First-principles data

r2SCAN predicts that orthorhombic LiPdRhO₄ [Imma] has a mean Bader basin volume V_Bader of Li of 3.4 Å³, a mean Bader basin volume V_Bader of Pd of 11.1 Å³, a mean Bader basin volume V_Bader of Rh of 11.8 Å³ and a mean Bader basin volume V_Bader of O of 12.8 Å³.
HSE06, on the structure from r2SCAN+rVV10, of the electrons alone, at long wavelengths predicts that alpha-GeSe [Pnma] has a HSE06 birefringence of 0.215 and a n_HSE06 of 3.506. Measurements on it find a refractive index of 4.25 (at 589 nm).
HSE06 gives cubic LiSr₄B₃N₆ [Im3̄m] a theoretical E_g^dir of 4.16 eV.
PBEsol gives trigonal ordered Cd₀.₂Zn₀.₈Te [P3m1] (-2% (0001) biaxial strain) a V/N of 28.3 A^3/atom.
r2SCAN predicts that cubic GaSb has a net magnetization of 0.00 μB/atom.
r2SCAN gives a dilute Si solute in CaGa4 [C2/m] (remark: it replaces Ga) an enthalpy of solution at saturation of 0.46 eV and a volume change of -0.7 Å³ per solute atom.
r2SCAN+rVV10 gives monoclinic CaSb₂F₈ (201̄) [C2/m] (F-terminated, with F and 2 F beneath) a Δz of surface F (positive away from the slab center) of 0.04 Å.
r2SCAN predicts that tetragonal Pd₁₂AgAl₃ [P4/mmm] has a main component V_zz of the EFG tensor at Ag of 1.15 ×10²¹ V/m² and an asymmetry parameter η of the Ag EFG tensor of 0.00.
HSE06 predicts that tetragonal BaLa₂ZnO₅ [I4/mcm] has a ΔE_f of -2.89 eV per atom.
r2SCAN predicts that TiTaPt2 [P4/mmm] has a maximum sphere-projected spin moment of 0.16 μ_B.
r2SCAN gives Ba2Sc2O5 [C2/c] an elastic stiffness constant C46 of 7.5 GPa.
r2SCAN predicts that monoclinic Pd₄Cu₃Ag₂ [C2/m] has a Pd 4d partial density of states at the Fermi level per eV per Pd atom of 0.54, a Cu 3d partial density of states at the Fermi level per eV per Cu atom of 0.15 and an Ag 4d partial density of states at the Fermi level per eV per Ag atom of 0.073.
r2SCAN gives Ni6SnSi [P4/mmm] a μ_0M of 0.039 T and a DOS spin polarization at E_F of -56 %.
r2SCAN gives monoclinic Mg₅Zr [C2/m] a reflectance at a wavelength of 450 nm of 70 %, a reflectance at a wavelength of 550 nm of 66 %, a reflectance at a wavelength of 633 nm of 66 % and a reflectance at a wavelength of 650 nm of 67 %.
r2SCAN+rVV10 gives monoclinic K₃Ac₂NpSe₆ [C2/m] a m_e*[010] of 0.54 mₑ, an electron effective mass m* parallel to the reciprocal axis a* of 0.78 mₑ and an electron effective mass along c of 0.83 mₑ.
r2SCAN+rVV10 gives the C(111) (diamond type)/Ga(010) interface (remark: this method failed its lab check) a work of separation of 0.89 J/m², an adhesion energy W_ad (capped at twice the metal's surface energy) of 0.89 J/m² and a wetting angle of 109 °. Experiment gives Ga on C (graphite) a work of adhesion of 0.16 J/m² (1273 K, liquid metal, contact angle).